r2SCAN run on K2CuP4O12 in P21/c finished: unit-cell volume = 606.1 Å³, number of atoms in the cell = 38
r2SCAN run on rhombohedral Sr₆CaZrB₆O₁₈ in R-3, rhombohedral finished: conventional cell volume (hexagonal axes) = 1225 Å³, number of atoms in the cell = 96
r2SCAN run on monoclinic In₃Mo₄Ti₂C₃ in C2/c, monoclinic finished: volume of the unit cell (Z = 4) = 704.6 Å³, volume per atom = 14.68 Å³
WC run on Ge2Si in P3m1 finished: unit-cell volume = 131.5 Å³, number of formula units Z = 2, volume per atom = 21.92 Å³
PBE+D3(BJ) run on SbInSe2Te in R3m finished: cell volume (hexagonal axes) = 412.6 Å³, number of atoms in the cell = 15, volume per atom = 27.50 Å³
PET-MAD-S 1.6 (machine-learned potential) run on tetragonal Pt₃TaMg₂ in P4/mmm, tetragonal finished: cell volume (6 atoms) = 94.56 Å³, volume per atom = 15.76 Å³
r2SCAN+rVV10 run on monoclinic ZnGeBr₂F₂ in C2, monoclinic finished: cell volume V (12 atoms) = 289.4 Å³, volume per atom = 24.12 Å³
PBE run on tetragonal ScYN₂ in P4/mmm, tetragonal finished: unit-cell volume (4 atoms) = 52.96 Å³
rev-vdW-DF2 run on trigonal CuGeAl₂S₅ in P3m1, trigonal finished: volume of the conventional unit cell (Z = 1) = 158.2 Å³
MACE-MPA-0+D3(BJ) (machine-learned potential) run on trigonal BaI₂ (barium diiodide) in P-3m1, trigonal finished: cell volume = 150.4 Å³, number of formula units Z = 1
PET-OMAD-S (machine-learned potential) run on orthorhombic IrNb in Pmma, orthorhombic finished: unit cell volume = 62.45 Å³, number of formula units Z = 2
r2SCAN run on Fe3Co2Ni in P-3m1 finished: volume of the conventional unit cell = 68.61 Å³, number of atoms in the cell = 6
vdW-DF run on Rb2TiBr6 in Fm-3m finished: unit-cell volume = 1277 Å³, number of atoms in the cell = 36, volume per atom = 35.47 Å³
r2SCAN run on orthorhombic CsPbI₃ (caesium lead triiodide) in Cmcm, orthorhombic finished: unit-cell volume = 940.2 Å³, number of formula units Z = 4
EAM (force field) run on tetragonal MgAu₃ in I4/mmm, tetragonal finished: cell volume V = 140.8 Å³, number of atoms in the cell = 8
PBEsol run on cubic TiMo₃ in Pm-3n, cubic finished: unit cell volume (8 atoms) = 124.1 Å³, volume per atom = 15.51 Å³